According to DFT (r2SCAN), Sr<sub>3</sub>LaTa<sub>3</sub>O<sub>12</sub> in R3m has an average atomic basin volume of strontium from Bader analysis of 15.9 Å3, an average atomic basin volume of lanthanum from Bader analysis of 18.7 Å3, an average atomic basin volume of tantalum from Bader analysis of 8.9 Å3 and an average atomic basin volume of oxygen from Bader analysis of 13.0 Å3.

At the r2SCAN+rVV10 level, C<sub>12</sub>H<sub>12</sub>N<sub>2</sub>OS in P2<sub>1</sub> shows an E_above_hull of 183 meV atom⁻¹, a cohesive energy E<sub>c</sub> of 4.96 eV atom⁻¹ and a volumetric mass density of 1.45 g/cm³.

According to DFT (r2SCAN), Ba<sub>2</sub>Au<sub>7</sub>In in P-4m2 has a shortest Au–Au distance of 2.69 Å, a nearest-neighbour bond length d(Au–In) of 2.81 Å and a nearest-neighbour bond length d(Ba–Au) of 3.43 Å.

According to DFT (r2SCAN), the 193Ir Mössbauer spectrum of Ni<sub>12</sub>IrPt<sub>3</sub> in P4/mmm has an Ir Mössbauer isomer shift with respect to iridium metal of 0.69 mm/s.

According to r2SCAN+rVV10 with HSE06 band edges, BiVO<sub>4</sub>(110) (C2/c) grown on Nb<sub>2</sub>O<sub>5</sub>(001) (C2/c) has an E<sub>v</sub>(BiVO<sub>4</sub>) - E<sub>v</sub>(Nb<sub>2</sub>O<sub>5</sub>) of 1.11 eV and an E<sub>c</sub>(BiVO<sub>4</sub>) - E<sub>c</sub>(Nb<sub>2</sub>O<sub>5</sub>) of 0.139 eV.

At the r2SCAN+U+rVV10 level, FrKMnBr4 in P2_1/m shows a mean local plus induced spin moment per Mn atom of 5 μ_B.

At the r2SCAN+rVV10 shifted to the HSE06 gap level, Sm(OH)<sub>2</sub>Br in P2<sub>1</sub>/m shows a refractive index at 589 nm normal to the bc plane of 1.92, a RI at 589 nm (along b) of 1.94 and a refractive index for 589 nm light polarised parallel to the c-axis of 1.97.

At the r2SCAN+rVV10 level, 1L-α-In<sub>2</sub>Se<sub>3</sub> (octahedral In down) contacted by Nb<sub>2</sub>CS<sub>2</sub> shows an unrelaxed separation energy per unit area of 0.264 J/m^2, an interfacial spacing of 3.30 Å, a WF of the contact of 5.90 eV and a vacuum-level shift ΔE<sub>vac</sub> upon sheet adsorption of -1.49 eV.

According to r2SCAN+rVV10 with HSE06 band edges, substitutional antimony on the tellurium site (Sb<sub>Te</sub>) in 2H-WTe<sub>2</sub> (in the growth that favours it most) has a formation energy (charge 0, Fermi level at VBM) of 1.50 eV and a formation energy (charge -1, Fermi level at VBM) of 1.59 eV.

At the DFT (r2SCAN) level, CaNiO2 in P4/mmm shows a V/N of 11.4 Å³ per atom.

According to r2SCAN+rVV10, NpSe<sub>2</sub>I<sub>12</sub> in R-3m has a Bader partial charge averaged over Np sites of 1.90 e, a Bader partial charge averaged over Se sites of 0.06 e and a Bader partial charge averaged over I sites of -0.17 e.

According to PBEsol+D3(BJ), substitutional copper on the zinc site (Cu<sub>Zn</sub>) (site 6 of 8) in ordered ZnS<sub>0.375</sub>Te<sub>0.625</sub> in Pm (1 in 16) has a calculated width of the largest electronic gap close to E<sub>F</sub> of 0.291 eV and a calculated occupied-unoccupied gap of 0.000 eV.